crystal, symmetry, functional, average linear thermal expansion coefficient at 100 K [10⁻⁶/K], average linear thermal expansion coefficient at 200 K [10⁻⁶/K], average linear thermal expansion coefficient at room temperature [10⁻⁶/K], average linear thermal expansion coefficient at 400 K [10⁻⁶/K], average linear thermal expansion coefficient at 500 K [10⁻⁶/K], average linear thermal expansion coefficient at 700 K [10⁻⁶/K], experiment
o-hafnium oxide, Pca21, DFT (r2SCAN), 3.0, 5.6, 6.9, 7.6, 8.0, 8.3, "HfO2 (phase not stated): linear thermal expansion coefficient 6.5 10⁻⁶/K (298 to 573 K, typical insulator ceramic)"